r2SCAN gives hexagonal InSn (P63/mmc) a conventional cell volume of 116.1 Å³ and a number of formula units Z of 2.

PET-OMat-S (machine-learned potential) predicts that orthorhombic AsMg2Sb3 (Cmc21) has a conventional cell volume of 797.5 Å³ and a number of formula units Z of 4.

r2SCAN gives HoFeO3 (Pnma) a conventional cell volume of 221.2 Å³ and a number of formula units Z of 4.

HSE06 gives Fr2MgF4 (I4/mmm) a conventional cell volume (14 atoms) of 280.7 Å³.

MACE-MPA-0 (machine-learned potential) gives trigonal AlB2InN4 (P3m1) a conventional cell volume of 74.64 Å³, a number of atoms in the cell of 8 and a volume per atom of 9.329 Å³.

N12 predicts that Sc4InAl3N8 (R3m) has a conventional cell volume (hexagonal axes) of 483.5 Å³ and a number of atoms in the cell of 48.

MACE-MPA-0 (machine-learned potential) gives triclinic Cd2As2O7 (cadmium pyroarsenate) (P-1) a conventional cell volume of 319.2 Å³, a number of atoms in the cell of 22 and a volume per atom of 14.51 Å³.

HSE06 predicts that cubic PPdRu (F-43m) has a conventional cell volume of 168.8 Å³, a number of atoms in the cell of 12 and a volume per atom of 14.06 Å³.